Computed values

RbAu2Pb2 (C2/m); r2SCAN meta-GGA; states at the Fermi level: 0.32 per eV per atom
Mo₂Sc (Fd-3m); linear response in r²SCAN; electron-phonon coupling λ: 0.61
Ca₃Se₂S (P-3m1); r²SCAN+rVV10; energy above hull: 6 meV/atom; cohesive energy: 4.90 eV/atom; density: 3.47 g/cm³
LaGe (Cmcm); r2SCAN meta-GGA; thermal pressure at 300 K (a): 1.7 MPa/K; thermal pressure at 300 K (b): 2.9 MPa/K; thermal pressure at 300 K (c): 2.7 MPa/K
Na3USn2S6 (C2/m); r2SCAN meta-GGA; sizes of spin moments (with spin-orbit coupling, U): 1.12 μB
Zn₇P (Fm-3m), constrained to the Cu₇P lattice; DFT (PBEsol); calculated band gap: 0.00 eV
TaRbP₂O₈ (C2/m), uniaxially strained by +1.5% along [001]; HSE06 hybrid DFT (remark: doubtful); mean electron mass: 1.11 electron masses
NbTaFeO₆ (Cm), all spins aligned parallel; TASK; net moment: 0.44 μB per atom
ZnCu₂SiSeS₃ (Cm); r2SCAN meta-GGA; band gap at 300 K in r2SCAN: 1.27 eV
VRbCsS₃ (C2/m), T/K = 300; r²SCAN+rVV10; frequency below which heat is carried in 100 nm grains (50%): 32 cm-1; frequency below which heat is carried in 100 nm grains (90%): 70 cm-1
BaYCu2Ge2 (P-3m1), neutral O interstitial, 24-atom cell, from the pure elements; optB88-vdW (remark: doubtful: it includes the strain energy of another functional's geometry); defect formation energy: -3.87 eV
In₄Te₃(010) covered by CoGa₃(001); r²SCAN+rVV10 (remark: this method failed a lab check: work of separation); work of separation: 1.23 J/m²
Fr4RuO4 (I4/m); r²SCAN+rVV10; mean Bader charge (Fr): 0.82 e; mean Bader charge (Ru): 1.42 e; mean Bader charge (O): -1.18 e
NiPbCs₂Br₆ (Fm-3m); r²SCAN+U+rVV10; energy of formation: -1.35 eV per atom
Al₃Zn₄ (P6₃/m), Al_Zn[0] center (next to 3 Al and 9 Zn), 28-atom supercell; HSE06 hybrid DFT; density of states within about 0.4 eV of the Fermi level: 0.320 states/eV per atom
AuRh₂Ca₅ (I4/mcm); r2SCAN meta-GGA; volume: 25.7 Å³ per atom
Al₂₀ScN₁₉ (P3m1); r²SCAN, from the optical spectrum; plasma energy of the free electrons: 2.39 eV
Sn5TeS4 (C2/m); HSE06 + spin-orbit coupling; undoped conductivity over relaxation time (third, 600 K): 3.5 ×10¹⁸ per Ω m s; undoped conductivity over relaxation time (third, 900 K): 6.8 ×10¹⁸ per Ω m s
GaZnCo₂ (I4/mmm); r2SCAN meta-GGA; shear modulus: 87.0 GPa; Young's modulus: 217 GPa; Poisson ratio: 0.25; density: 8.94 g/cm³; hydrostatic bulk modulus: 142 GPa; universal anisotropy index: 1.4
Zn₃CdS₃Te (Cm), uniaxially strained by -1.5% along [100]; HSE06 hybrid DFT; lowest optical phonon at the zone centre (negative if imaginary): 34.62 cm⁻¹
Zr₂Mg(0001) slab (R-3m), terminated by half a layer of Mg over Zr; r2SCAN meta-GGA; outer atoms move out from slab middle (Mg): -0.32 Å
MAX-phase GaTa₂C; r²SCAN+rVV10; density of states within about 0.4 eV of the Fermi level: 0.333 states/eV per atom
InRh₅Nb₄ (P4/mmm); r2SCAN meta-GGA; field gradient Vzz (In): -3.32 ×10²¹ V/m²; field gradient's asymmetry (In): 0.00; quadrupole coupling size (In): 61.9 MHz; highest NQR line (In): 10.3 MHz
BaSrPt (C2/m); r²SCAN+rVV10; mean interband ε2 from 800 to 2500 nm: 20